DFT results

Al2GeTe(110) (I-42d, #122) / DFT (r2SCAN) (remark: on (110), nearest to Al and Ge) / r2SCAN E_act for surface dissociation of H2 (gas-phase initial state) 0.664 eV / ETS(H2 dissociation, r²SCAN) 0.66 eV